Computed values

With r2SCAN+rVV10, we obtain for Ti₂IrSe₆ in C2/m a 3d-projected local density of states at the Fermi level per eV per titanium atom of 0.14, a 5d-projected local density of states at the Fermi level per eV per iridium atom of 0.27 and a 4p-projected local density of states at the Fermi level per eV per selenium atom of 0.25. Calculations on V₄C₃As in P6₃/mmc with r²SCAN yield a V 3d orbital occupancy per atom of 3.8, an EF-referenced center of mass of the occupied V 3d partial DOS of -3.26 eV, a C 2p orbital occupancy per atom of 3.3, an EF-referenced center of mass of the occupied C 2p partial DOS of -4.51 eV, an As 4s orbital occupancy per atom of 1.6 and an EF-referenced center of mass of the occupied As 4s partial DOS of -12.02 eV. Calculations on K₂MnSe₂ in Ibam with r2SCAN+rVV10 and HSE06 yield a band center of the strongest IR absorption of 203 1/cm, an intensity of the strongest IR band of 179 km/mol, a total IR intensity of 578 km/mol and a wavenumber of the highest-lying longitudinal polar phonon of 244 1/cm. Calculations on Cd₂(AsO₄)F in C2/c with r2SCAN with spin–orbit coupling yield a SOC-induced valence-band spin splitting of 0.00 meV, an α (VB spin splitting) of 0.00 eV Å, a conduction band spin-splitting energy of 0.00 meV and a spin-splitting coefficient α for conduction electrons of 0.00 eV Å.